DFT results

## A15 niobium-germanium
optB86b-vdW results
unit-cell volume (Z = 2): 135.1 Å³